DFT results

When the molybdenum silicide MoSi2 in P4/mmm is calculated with r2SCAN, the heat of formation is 0.24 eV/atom. As measured, MoSi2 (I4/mmm) has a formation enthalpy of -130 kJ/mol.
When the zinc molybdenum nitride ZnMoN2 in P63/mmc (start: r²SCAN) is calculated with G0W0 from r2SCAN, the lowest direct QP gap from one-shot GW starting from r2SCAN is 2.13 eV and the minimum direct gap minus fundamental gap from G0W0 on top of r2SCAN is 1.34 eV.